With r²SCAN+rVV10, we obtain for Tl$_3$VSb$_3$Se$_8$ in R$\bar{3}$m a unit cell volume (hexagonal axes, 45 atoms) of 1265 Å³ and a volume per atom of 28.12 Å³.
With AM05, we obtain for HfAu$_3$ in Pmmn a unit cell volume (8 atoms) of 139.6 Å³ and a volume per atom of 17.45 Å³.